According to SevenNet-0 (machine-learned potential), L12 Cu$_3$Au (#221) has a unit cell volume (4 atoms) of 53.77 Å³ and a volume per atom of 13.44 Å³.
At the rev-vdW-DF2 level, In1 Li1 O1 (#28) shows a unit cell volume of 190.0 Å³ and a number of atoms in the cell of 12.
According to r2SCAN+rVV10, Ag12 Cd5 Gd1 In1 Se12 Sn5 Te12 (#5) has a conventional cell volume (96 atoms) of 2872 Å³ and a volume per atom of 29.92 Å³.
According to r2SCAN+rVV10, Ni1 S3 Sn1 Zr1 (#63) has a volume of the unit cell of 467.0 Å³, a number of formula units Z of 4 and a volume per atom of 19.46 Å³.
At the PBE level, Al1 Nb1 O6 Pb2 (#25) shows a cell volume V (Z = 1) of 126.7 Å³ and a volume per atom of 12.67 Å³.
According to SCAN, In2O3 (Pbcn) has a unit cell volume of 246.5 Å³ and a number of formula units Z of 4.
According to r2SCAN, Ru2Sb2O7 (Fd-3m) has a conventional cell volume of 1023 Å³, a number of formula units Z of 8 and a volume per atom of 11.62 Å³.
According to r2SCAN, Ge2 Mo1 Ti2 (#127) has a conventional cell volume of 155.6 Å³, a number of atoms in the cell of 10 and a volume per atom of 15.56 Å³.